| formula | symmetry | functional | result |
|---|---|---|---|
| Co2SiO4 | Fd-3m | DFT (r2SCAN) | magnetic moment 6.00 μB/formula unit |
| Ca₂BN₂H | P4/nmm | DFT (r2SCAN) | total spin moment 0.00 μB per formula unit |
| NiGa₂S₄ (nickel gallium sulfide) | C2 | DFT (r2SCAN) | total magnetic moment 0.00 μB per formula unit |
| Zr₁₂C₈S₅ | R3m | DFT (r2SCAN) | total spin moment 0.00 μB/formula unit |